Simulation summary

When NdRh6Sb4 (neodymium rhodium antimonide) [P-6m2] is calculated with r2SCAN+rVV10, the bulk modulus K is 172 GPa.
When Ca2Au4Ga3Sn [P-4m2] is calculated with DFT-r2SCAN, the bulk modulus K is 79 GPa.
When intermetallic FeCo4Zn2Sn [P4/mmm] is calculated with DFT (LDA), the bulk modulus K is 211 GPa.
We ran DFT-HSE06 on Ta2NbC2Si [I4mm] and found that its bulk modulus K is 219 GPa.
We ran DFT-r2SCAN on intermetallic Y4HfZn5 [P4/mmm] and found that its bulk modulus K is 74 GPa.
We ran DFT-PBEsol on VCr2C2 (vanadium chromium carbide) [Cmcm] and found that its bulk modulus K is 317 GPa.
When B2 RuAl is calculated with DFT-r2SCAN, the bulk modulus K is 223 GPa. Experiment gives RuAl (Pm-3m) a bulk modulus of 208 GPa.
We ran DFT-r2SCAN on Ni2MnS3 (nickel manganese sulfide) [P6_3/mmc] and found that its bulk modulus K is 101 GPa.